Simulation summary

| Formula | Space group | System | Theory | Result |
|---|---|---|---|---|
| C₇H₆FN₃O₄S₂ | P1 | (001) in-plane biaxial strain of +2.4% | r²SCAN+D3(BJ) | total energy per atom referenced to zero strain 0.736 meV atom⁻¹; mean in-plane stress (negative in compression) 0.456 GPa |
| calcium fluoride CaF₂ | Fm3̄m | under uniaxial strain of -1.5% in the [110] direction | WC | total energy per atom referenced to zero strain 1.276 meV atom⁻¹; σ (uniaxial, tension positive) -1.498 GPa |
| As5 S1 Y6 | C2/m | (001) plane strained biaxially by +3%, remaining dimensions unchanged | SevenNet-0 (machine-learned potential) | total energy per atom referenced to zero strain 21.26 meV atom⁻¹; mean in-plane stress (negative in compression) 4.427 GPa |
| Co-Zn-Ga compound Co₉ZnGa₂ | P4/mmm | (001) in-plane biaxial strain of -4.5% | CHGNet 0.3.0 (machine-learned potential) | total energy per atom referenced to zero strain 23.20 meV atom⁻¹; mean in-plane stress (negative in compression) -8.937 GPa |
| wurtzite AlN | P6₃mc | +1.5% [0001]/[11̄00] shear strain | r²SCAN | total energy per atom referenced to zero strain 0.902 meV atom⁻¹; shearing stress (τ) 1.859 GPa |
| nickel cobalt silicide NiCo₃Si₈ | Cmmm | (001) in-plane biaxial strain of -1.6% | GFN1-xTB (tight binding) | total energy per atom referenced to zero strain 4.382 meV atom⁻¹; mean in-plane stress (negative in compression) -3.606 GPa |
| tantalum vanadium iridium oxide TaVIr₂O₈ | Immm | (001) in-plane biaxial strain of +0.5% | PET-OMat-S (machine-learned potential) | total energy per atom referenced to zero strain 0.961 meV atom⁻¹; mean in-plane stress (negative in compression) 2.712 GPa |
| O1 Te3 Zn4 | P4̄3m | (001) in-plane biaxial strain of -1.5% | GGA-PBEsol | total energy per atom referenced to zero strain 1.628 meV atom⁻¹; mean in-plane stress (negative in compression) -0.888 GPa |
| NaAgAl2S4 | I-4 | +2% biaxial strain in the (001) plane | CHGNet 0.3.0 (machine-learned potential) | total energy per atom referenced to zero strain 1.590 meV atom⁻¹; mean in-plane stress (negative in compression) 0.596 GPa |
| Al8 C2 O1 S7 | Cm | (010) in-plane biaxial strain of +1.5% | MACE-MPA-0 (machine-learned potential) | total energy per atom referenced to zero strain 2.827 meV atom⁻¹; mean in-plane stress (negative in compression) 1.552 GPa |
| As1 In4 N1 P2 | Pm | (100) in-plane biaxial strain of -3% | SG4 | total energy per atom referenced to zero strain 19.71 meV atom⁻¹; mean in-plane stress (negative in compression) -4.648 GPa |
| delafossite LaCuO2 | R-3m | -1.2% biaxial strain in the (0001) plane | rev-vdW-DF2 | total energy per atom referenced to zero strain 3.006 meV atom⁻¹; mean in-plane stress (negative in compression) -2.086 GPa |